DFT results

PdAs$_2$(100) grown on ZnGa$_2$Te$_4$(100) was studied in r²SCAN+rVV10, where its minimum atom–atom distance between film and substrate equals 2.41 Å and its interface dipole (ID) equals -0.00516 eV.